DFT results

| compound | symmetry | system | theory | remark | result |
|---|---|---|---|---|---|
| BaNb2O6 (barium metaniobate) | Pbam | Nb self-interstitial | r2SCAN with HSE06 band edges | further charges may be stable | unpaired-electron count n_unp at a net charge of +5 0.00; unpaired-electron count n_unp at a net charge of +3 0.00; unpaired-electron count n_unp at a net charge of +2 1; unpaired-electron count n_unp at a net charge of +1 0.00 |
| Hf2ON2 | P1 | N self-interstitial | r2SCAN with HSE06 band edges | further charges may be stable | unpaired-electron count n_unp at a net charge of +3 0.00; unpaired-electron count n_unp at a net charge of +1 0.00; unpaired-electron count n_unp at a net charge of 0 1; unpaired-electron count n_unp at a net charge of -1 0.00; unpaired-electron count n_unp at a net charge of -3 0.00 |
| Bi2TbO4Br | P4/mmm | Br-site Se | r2SCAN with HSE06 band edges | - | unpaired-electron count n_unp at a net charge of 0 1; unpaired-electron count n_unp at a net charge of -1 0.00 |
| InO | I4/mmm | In vacancy | r2SCAN with HSE06 band edges | further charges may be stable | unpaired-electron count n_unp at a net charge of +1 0.00; unpaired-electron count n_unp at a net charge of -1 0.00; unpaired-electron count n_unp at a net charge of -2 1 |
| ZnK4As2 | R-3m | Zn vacancy | r2SCAN+rVV10 with HSE06 band edges | - | unpaired-electron count n_unp at a net charge of +1 1; unpaired-electron count n_unp at a net charge of 0 0.00 |
| wolframite-type magnesium tungsten oxide | P2/c | W self-interstitial | r2SCAN with HSE06 band edges | further charges may be stable | unpaired-electron count n_unp at a net charge of +6 0.00; unpaired-electron count n_unp at a net charge of +4 0.00; unpaired-electron count n_unp at a net charge of +3 1; unpaired-electron count n_unp at a net charge of +2 0.00; unpaired-electron count n_unp at a net charge of +1 1 |
| GaZn2PN4 | I-4 | Zn-site Li, site 2c at 0 0.5 0.25 | r2SCAN with HSE06 band edges | further charges may be stable | unpaired-electron count n_unp at a net charge of 0 1; unpaired-electron count n_unp at a net charge of -1 0.00 |
| Ga2SbP | I-42d | Sb on Ga's site | r2SCAN with HSE06 band edges | further charges may be stable | unpaired-electron count n_unp at a net charge of +2 0.00; unpaired-electron count n_unp at a net charge of +1 1; unpaired-electron count n_unp at a net charge of 0 0.00; unpaired-electron count n_unp at a net charge of -2 0.00 |
| Pb4ZrTi3O12 (PZT 25/75) | I4mm | Ti vacancy, site 2a at 0 0 0.77 | r2SCAN with HSE06 band edges | - | unpaired-electron count n_unp at a net charge of +1 1; unpaired-electron count n_unp at a net charge of 0 2; unpaired-electron count n_unp at a net charge of -4 0.00 |
| LiNbO3-type zinc metatitanate | R3c | interstitial H atom | r2SCAN with HSE06 band edges | - | unpaired-electron count n_unp at a net charge of +1 0.00; unpaired-electron count n_unp at a net charge of 0 1; unpaired-electron count n_unp at a net charge of -1 0.00 |
| ordered Ga0.25Al0.75N | Pmn21 | N on the Ga site | r2SCAN with HSE06 band edges | - | unpaired-electron count n_unp at a net charge of +2 0.00; unpaired-electron count n_unp at a net charge of +1 1; unpaired-electron count n_unp at a net charge of 0 0.00; unpaired-electron count n_unp at a net charge of -1 1; unpaired-electron count n_unp at a net charge of -2 0.00; unpaired-electron count n_unp at a net charge of -3 1 |
| C10H14N8O4S2 | P21/c | N vacancy, site 4e at 0.04 0.16 0.6 | r2SCAN+rVV10 with HSE06 band edges | further charges may be stable | unpaired-electron count n_unp at a net charge of +1 0.00; unpaired-electron count n_unp at a net charge of 0 1; unpaired-electron count n_unp at a net charge of -1 0.00 |
| Sr5Ge2N6 | C2/c | N vacancy, site 8f at 0.22 0.07 0.44 | r2SCAN with HSE06 band edges | - | unpaired-electron count n_unp at a net charge of +3 0.00; unpaired-electron count n_unp at a net charge of +2 1; unpaired-electron count n_unp at a net charge of +1 0.00; unpaired-electron count n_unp at a net charge of 0 1 |
| 10H-carborundum | P3m1 | Si-site B, site 1b at 1/3 2/3 0.1 | r2SCAN with HSE06 band edges | - | unpaired-electron count n_unp at a net charge of 0 1; unpaired-electron count n_unp at a net charge of -1 0.00 |
| brownmillerite barium indium oxide | - | Ba-site K | r2SCAN with HSE06 band edges | further charges may be stable | unpaired-electron count n_unp at a net charge of 0 1; unpaired-electron count n_unp at a net charge of -1 0.00 |
| Pt2Ba5O9 | P321 | interstitial H atom | r2SCAN with HSE06 band edges | - | unpaired-electron count n_unp at a net charge of +1 0.00; unpaired-electron count n_unp at a net charge of 0 1; unpaired-electron count n_unp at a net charge of -1 0.00 |